Calculated properties

Within r²SCAN+rVV10, K₂NpCl₆ (C2/m, No. 12) is found to have a shortest Np–Cl distance of 2.60 Å and a shortest K–Cl distance of 3.11 Å. Np2Tc3Si4 (P21/c) was studied in r²SCAN, where its elastic constant C46 equals 6.9 GPa. Within HSE, Ta₂Al (P6₃/mmc, No. 194) is found to have a frequency of the lowest Γ-point optical mode (negative values denote imaginary frequencies) of 54.84 cm⁻¹. Within r²SCAN, HfNb₂AlC₂ (P6₃/mmc, No. 194) is found to have a hafnium 5d occupation number per atom of 2.9, a niobium 4d occupation number per atom of 4.1, a DOS-weighted average of E − E_F over occupied Nb 4d states of -3.01 eV, an aluminum 3p occupation number per atom of 2.1, a DOS-weighted average of E − E_F over occupied Al 3p states of -2.79 eV and a carbon 2p occupation number per atom of 3.2. Within an optimally tuned hybrid with spin-orbit coupling, LiCuCl4 (P21/c) is found to have a calculated band gap E_g of 2.23 eV. Pb3SnTe4 (Pm-3m) was studied in r²SCAN+rVV10, where its ΔE_hull equals 5 meV atom⁻¹, its energy of cohesion equals 3.28 eV/atom, its mass per unit volume equals 7.72 g/cm³ and its E_form (SOC) equals -0.362 eV/atom. aluminate sodalite Ca₄Al₆O₁₂S was studied in r²SCAN, where its Froehlich coupling parameter of the electron polaron equals 2.79, its electron polaron binding energy equals 143 meV, its polaron effective mass m*_p (electron) equals 0.79 m₀, its Fröhlich polaron coupling constant for holes equals 24.1 and its average longitudinal optical (LO) phonon energy equals 49 meV. Li2VI3F (Immm) was studied in GGA-PBEsol (remark: without LO-TO splitting), where its highest phonon wavenumber at q = 0 (without LO–TO splitting) equals 479 cm⁻¹. Within r²SCAN, ThNCl (P4/nmm, No. 129) (at 600 K) is found to have a median mean free path of heat-carrying phonons of 5.7 nm, a median heat-carrier speed of 2.6 km/s and a median relaxation time of heat-carrying phonons of 2.9 ps. Within r²SCAN, Sc3RhC4 (Immm) is found to have a percentage change in lattice constant a for a volume change of 1% of 0.47, a percent change in lattice parameter b per 1% change in volume of 0.22 and a Δc/c (%) per 1% ΔV/V of 0.31. The (010) surface of Gd2B4O9 (P-1) (ending in O over Gd) was studied in r²SCAN, where its calculated band gap energy at the crystal face equals 4.22 eV. Ni₅In₃ (Cmmm, No. 65) (-1.6% biaxial strain in the (010) plane) was studied in HSE, where its calculated band gap E_g equals 0.00 eV. Within r²SCAN+rVV10, Ni₃Au₃Te₈ (R3̄m, No. 166) is found to have a magnetic moment of 0.00 μB per atom. Sr₃Fe₃N₅ (P1̄, No. 2) was studied in r²SCAN, where its bandgap pressure coefficient α_P equals -10.4 meV/GPa, its calculated derivative of the band gap with respect to ln V equals 1.05 eV, its calculated derivative of the smallest direct gap with respect to ln V equals 0.81 eV, its relative change in magnetic moment per unit volumetric strain, (dM/M)/(dV/V) equals 0.55 and its modulus of hydrostatic compression equals 100 GPa. Within r²SCAN, ZnSiAsP (I2₁2₁2₁, No. 24) (1 + 1 superlattice) is found to have an electron effective mass of 0.35 m₀. Within r²SCAN, ScZrCu6 (Pmm2) is found to have a cell volume per atom of 14.0 Å3/atom. Within r²SCAN+rVV10, Rb₃PbCl₅ (Pnma, No. 62) is found to have a m_h* (∥ b) of 4.2 m₀, a hole eff. mass (a direction) of 6.7 m₀ and a hole eff. mass (c direction) of 12 m₀. Within r²SCAN+rVV10, BaTa₃Se₆ (P6₃/mcm, No. 193) is found to have a calculated band gap E_g of 0.00 eV. Ir₃CuAl₃ (R3m, No. 160) was studied in r²SCAN, where its density of states within about 0.2 eV of the Fermi energy equals 0.589 states/eV per atom. CaLu₂O₄ (Pnma, No. 62) was studied in r²SCAN, where its modulus of rigidity equals 74.6 GPa, its elastic modulus equals 187 GPa, its Poisson's ratio (μ) equals 0.25, its mass per unit volume equals 8.20 g/cm³, its modulus of hydrostatic compression equals 122 GPa and its A_U equals 0.32. As measured, CaLu2O4 (Pnma) has a density of 8.09 g/cm³ (CaFe2O4 type, single crystal, X-ray diffraction). Within r²SCAN, the (100) surface plane of ScBiO₃ (Pnma, No. 62) (5.8 Å film) is found to have a surface EA of 2.78 eV. BaMg3Rh (Pm-3m) was studied in r²SCAN (remark: metallic, and in good metals electrons carry most of the heat), where its Pugh's ratio B/G equals 2.30, its longitudinal elastic wave velocity (v_l) equals 4.21 km/s, its S-wave velocity V_S equals 2.21 km/s, its Debye-averaged speed of sound equals 2.47 km/s, its Debye temp. equals 246 K and its κ_L,min equals 0.53 W/(m K). Ba₂Mg₃O₅ (Cmc2₁, No. 36) was studied in r²SCAN+rVV10, where its mass per unit volume equals 4.95 g/cm³, its energy above the convex hull of competing phases equals 48 meV atom⁻¹ and its energy of cohesion equals 5.31 eV/atom. Within r²SCAN+rVV10, K₄CdBr₆ (R3̄c, No. 167) is found to have an electron effective mass of 0.46 m₀.